Calculated properties

PBEsol gives Cu2Ga3 [P-3m1] (remark: without LO-TO splitting) an ω_max(Γ) of 232 cm⁻¹. HSE06 predicts that C6H15BrN3NaO3 [P31c] has a computed band gap of 5.84 eV. SevenNet-0 (machine-learned potential) predicts that Hg3ZnSTe3 [R3m] (ε_biax = -1.2% in the (11-20) plane) (remark: without LO-TO splitting) has an ω_max(Γ) of 244 cm⁻¹. r2SCAN + spin-orbit coupling predicts that holes in LiHSO4 [P21/c] (remark: The holes are so heavy that they may hop rather than move in bands, which the calculation assumes) has a thermopower S with 1e+18 carriers/cm³ at 600 K of 864 μV K⁻¹, a thermopower S with 1e+19 carriers/cm³ at 600 K of 665 μV K⁻¹, a thermopower S with 1e+20 carriers/cm³ at 600 K of 467 μV K⁻¹ and a thermopower S with 1e+21 carriers/cm³ at 600 K of 268 μV K⁻¹. r2SCAN predicts that SrLaNi2 [Amm2] has a density of states at the Fermi level of 0.87 per eV per atom. r2SCAN predicts that SrLaGe2 [Pmc21] has a resistivity × MFP, worst axis of 55.6 ×10⁻¹⁶ Ω m² and a transport spin polarization of 49 %. r2SCAN+rVV10 predicts that Ba4Se [Pm-3m] has a net magnetization of 0.00 μB/atom. r2SCAN predicts that Mg2Ru2As [P4/mbm] has a 4d-projected electron count per Ru site in the occupied bands of 7.7, a DOS-weighted average of E − EF over occupied Ru 4d states of -2.44 eV, a 4s-projected electron count per As site in the occupied bands of 1.6, a DOS-weighted average of E − EF over occupied As 4s states of -12.56 eV, a 4p-projected electron count per As site in the occupied bands of 3.6 and a DOS-weighted average of E − EF over occupied As 4p states of -5.03 eV. BEEF-vdW gives Bi2SbGaS6 [R3m] (remark: doubtful) an effective mass of electrons of 0.32 m0. r2SCAN+rVV10 predicts that K3Ta2AsSe11 [Cc] has an E_hull of 0.0 meV atom⁻¹, an energy of cohesion of 3.92 eV/atom, a ρ of 5.04 g/cm3 and an energy of formation including the spin-orbit interaction of -0.842 eV/atom. r2SCAN+rVV10 gives BaCaPBr [R3m] a formation enthalpy of -1.80 eV/atom. r2SCAN predicts that Mn2Co3Ge [Cmmm] has a log-log slope of magnetic moment versus volume of 0.74 and an inverse volume compressibility of 178 GPa. LDA gives a sheet of C3NH5Br [P-1] (2 ML) a computed band gap of 3.67 eV. HSE06 gives MnO [Cmc21] (ε_biax = -3% in the (001) plane) a maximum distance from Mn to its first-shell neighbors of 2.033 angstrom and a strain perpendicular to the (001) plane of 3.163 %. r2SCAN gives Ce2RhSi3 [P6/mmm] a 3p-projected electron count per Si site in the occupied bands of 2.8 and a DOS-weighted average of E − EF over occupied Si 3p states of -3.15 eV. r2SCAN predicts that Sc2WCo5B2 [P4/mbm] has a plasma frequency of 2.54 eV, a Fermi velocity vF (rms) of 2.94 ×10⁵ m/s, a bulk resistivity × electron mean free path of 24.3 ×10⁻¹⁶ Ω m², a lowest plasma frequency ωp of 1.68 eV, a ħω_p (max) of 3.71 eV and a resistivity scaling figure of merit ρλ for the best axis of 12.2 ×10⁻¹⁶ Ω m². r2SCAN predicts that MnRh3Pt [P21/m] has a net magnetization of 0.00 μB/atom. r2SCAN with HSE06 band edges predicts that an I-for-Se substitution in FeSbSe [P21/c] (at the chemical potential limit most favorable to the defect) has a ΔEf(q = +1) with the Fermi energy at the VBM of 1.30 eV, a ΔEf(q = 0) with the Fermi energy at the VBM of 2.05 eV and a ΔEf(q = -1) with the Fermi energy at the VBM of 3.24 eV. r2SCAN predicts that La12Ni6P [Im-3] has a reflectance dip wavelength of 480 nm and a dip reflectance of 49 %. r2SCAN+rVV10 predicts that the 119Sn Mössbauer spectrum of Tl2USnSe4 [P2/m] has a Sn isomer shift relative to CaSnO3 or SnO2 of 3.80 mm/s, a quadrupole splitting ΔEQ of Sn of -0.13 mm/s, an EFG tensor eigenvalue Vzz for Sn of 1.59 ×10²¹ V/m² and a Sn quadrupolar asymmetry parameter ηQ of 0.27. r2SCAN+rVV10 predicts that HgAsP [R3m] has a root mean square atomic displacement (Hg, ∥ c, 298 K) of 0.215 angstrom, a Hg RMS displacement ⊥ c at 298 K of 0.285 angstrom, a root mean square atomic displacement (As, ∥ c, 298 K) of 0.177 angstrom, an As RMS displacement ⊥ c at 298 K of 0.101 angstrom, a root mean square atomic displacement (P, ∥ c, 298 K) of 0.177 angstrom and a P RMS displacement ⊥ c at 298 K of 0.103 angstrom. r2SCAN gives YNi4Au [F-43m] an EFG tensor eigenvalue Vzz for Y of 0.00 ×10²¹ V/m², an EFG tensor eigenvalue Vzz for Ni of 0.31 ×10²¹ V/m², a Ni quadrupolar asymmetry parameter ηQ of 0.00, a Ni quadrupolar coupling magnitude of 1.22 MHz, a maximum nickel nuclear quadrupole resonance (NQR) frequency of 0.611 MHz and an EFG tensor eigenvalue Vzz for Au of 0.00 ×10²¹ V/m². r2SCAN+rVV10 gives amorphous Zr0.36Hf0.26Nb0.23Y0.15O2.04 (remark: a learned potential made the glass) a Cahill–Pohl κ_min at 300 K of 0.99 W/mK, a high-temperature minimum thermal conductivity (Cahill model) of 1.1 W/mK, a longitudinal wave velocity of 5.29 km s⁻¹ and a transverse sound velocity vt of 2.76 km s⁻¹. As measured, Ag (fcc, Fm-3m) has a vacancy formation energy of 1.11 eV. r2SCAN gives a neutral Ag vacancy in hcp Ag (silver chemical potential at its upper limit) a formation energy of 0.84 eV.